First-principles data

compound  symmetry  theory  remark  result
Cd₃ZnTe₄  P4̄3m  r2SCAN+rVV10  -  magnetic moment 0.00 μB per formula unit
NiZrF₆  R3̄  PBEsol+U+SOC  other calculations of this phase find no net moment  total spin moment 2.03 μB/formula unit
RbCrO₂  R3̄m  r2SCAN  -  magnetic moment per formula unit 3.0 μB
Ca₂Rh  Fm3̄m  r2SCAN+rVV10  -  total spin moment 0.00 μB per formula unit